Computed values

| compound | space group | functional | result |
|---|---|---|---|
| cubic Sc₂GeS₄ | Fd3̄m, No. 227 | r2SCAN | conventional cell volume 1258 Å³; number of formula units Z 8 |
| RbIF | I4/mmm | LDA | conventional cell volume 335.8 Å³; number of formula units Z 4 |
| orthorhombic In₄SrBa₅O₁₂ | Cmmm, No. 65 | HSE06 | conventional cell volume (44 atoms) 744.5 Å³ |
| CaSi2 | Fm-3m | LAK | conventional cell volume 295.6 Å³; number of formula units Z 4 |
| hexagonal AlIrLu | P6̄2m, No. 189 | PBEsol | conventional cell volume (Z = 3) 161.6 Å³; volume per atom 17.95 Å³ |
| CuBi | Cmcm | optB86b-vdW | conventional cell volume 185.0 Å³; number of atoms in the cell 8; volume per atom 23.13 Å³ |
| B2 cobalt aluminide | Pm3̄m, No. 221 | rSCAN | conventional cell volume (2 atoms) 22.59 Å³ |
| tetragonal RuSrAs | P4/nmm, No. 129 | rVV10 | conventional cell volume (6 atoms) 152.6 Å³ |
| cubic ZnMg₃O₄ | P4̄3m, No. 215 | r2SCAN | conventional cell volume (8 atoms) 94.52 Å³; volume per atom 11.82 Å³ |
| tetragonal CoIr₉Ru₂ | P4/mmm, No. 123 | r2SCAN | conventional cell volume (12 atoms) 167.4 Å³ |
| La4Cu2O | I4/mmm | r2SCAN | conventional cell volume 357.9 Å³; number of formula units Z 2 |
| tetragonal HgY₅LaN₆ | P4/nmm, No. 129 | r2SCAN | conventional cell volume (Z = 2) 428.2 Å³ |
| monoclinic CdPb₃Se₄ | C2/m, No. 12 | LDA | conventional cell volume 412.4 Å³; number of formula units Z 2 |
| tetragonal AuVHf₂ | P4/mmm, No. 123 | WC | conventional cell volume (4 atoms) 72.54 Å³; volume per atom 18.13 Å³ |
| rhombohedral SnBe₄S₄ | R3̄m, No. 166 | r2SCAN+rVV10 | conventional cell volume (hexagonal axes, 108 atoms) 1726 Å³ |
| orthorhombic NiCoPdV | Pmmm, No. 47 | LDA | conventional cell volume 45.82 Å³; number of atoms in the cell 4 |